Computed values

r2SCAN+U predicts that Cu₂MnCl₆ in P2₁/c has a distance to the next valence band of its spin of 0.39 eV.

r2SCAN+U gives Ba₂Fe₂O₅ in C2/c a distance to the next valence band of its spin of 0.03 eV.